First-principles data

NbTiC (R-3m, rhombohedral) | r²SCAN | density of states at the Fermi energy: 0.54 per eV per atom